Computed values

DFT (r2SCAN) run on Na3Y3(BO3)4 [P63mc, #186] finished: unit cell volume = 600.2 Å³, number of atoms in the cell = 44
hybrid DFT (HSE06) run on AuSbAs [P3m1, #156] finished: unit cell volume (3 atoms) = 65.64 Å³
DFT (PBEsol) run on Ag2BaGeCl6 [R3, #146] finished: unit cell volume (hexagonal axes, 30 atoms) = 790.8 Å³
DFT (r2SCAN) run on ZrMnSi [P-62m] finished: unit cell volume = 146.7 Å³, number of formula units Z = 3
DFT (r2SCAN) run on LaPd2Sn2 [P21/m, #11] finished: unit cell volume (10 atoms) = 227.8 Å³, volume per atom = 22.78 Å³
vdW-DF2 run on HfSnS2Se2 [P2/m] finished: unit cell volume = 163.9 Å³, number of formula units Z = 1
HSE12 run on TiO [P-62m] finished: unit cell volume = 60.19 Å³, number of atoms in the cell = 6
PET-OMAD-S+D3(BJ) (machine-learned potential) run on InGaAs2 [Amm2, #38] finished: unit cell volume = 786.0 Å³, number of formula units Z = 8, volume per atom = 24.56 Å³
DFT (PBE) run on InGaPAs [Pm, #6] finished: unit cell volume (8 atoms) = 201.1 Å³
DFT (PBEsol) run on MgAl2SnO6 [R32, #155] finished: unit cell volume (hexagonal axes) = 287.0 Å³, number of atoms in the cell = 30, volume per atom = 9.566 Å³
DFT (r2SCAN) run on Na4PbPd3O8 [C2/m] finished: unit cell volume = 402.6 Å³, number of formula units Z = 2, volume per atom = 12.58 Å³
hybrid DFT (HSE06) run on NiCu6 [P-1] finished: unit cell volume = 81.97 Å³, number of atoms in the cell = 7
r2SCAN+rVV10 run on Zn3Ru8Te19 [Pmn21, #31] finished: unit cell volume (Z = 2) = 1418 Å³
DFT (r2SCAN) run on Sr2SnTiO6 [P4/mmm] finished: unit cell volume = 126.7 Å³, number of formula units Z = 1
MEAM (force field) run on Cr3Si-type Ti3Pt finished: unit cell volume = 131.8 Å³, number of formula units Z = 2, volume per atom = 16.47 Å³
PET-MAD-S 1.6 (machine-learned potential) run on Ba2MgCdAs4 [I-4m2] finished: unit cell volume = 432.4 Å³, number of formula units Z = 2
DFT (PBE) run on MgScInC2 [P-4m2, #115] finished: unit cell volume (Z = 1) = 81.97 Å³
DFT (r2SCAN) run on LiCeB [P-62m] finished: unit cell volume = 145.4 Å³, number of formula units Z = 3
DFT (r2SCAN) run on VMoC2 [P63/mmc, #194] finished: unit cell volume (Z = 2) = 76.88 Å³, volume per atom = 9.610 Å³
DFT (r2SCAN) run on rock-salt PbS finished: unit cell volume (Z = 4) = 213.2 Å³
HISS+SOC run on BaNiSn3 [I4mm, #107] finished: unit cell volume = 250.6 Å³, number of formula units Z = 2
DFT (PBEsol) run on SrCu2Si [P63/mmc] finished: unit cell volume (8 atoms) = 152.9 Å³
DFT-LDA run on Sn3SiGe [Imma, #74] finished: unit cell volume = 553.5 Å³, number of formula units Z = 4
DFT (PBEsol) run on CsCl-type CuSc finished: unit cell volume (2 atoms) = 33.13 Å³